trigonal AcGaN₂ (space group P3₁21, no. 152) | r²SCAN | magnetic moment 0.00 μB per atom